Calculated properties

Compound; Symmetry; Theory; R at λ = 450 nm [%]; R at λ = 550 nm [%]; R at λ = 633 nm [%]; R at λ = 650 nm [%]
PdRhNi₆; P4/mmm; DFT (r2SCAN); 68; 72; 71; 71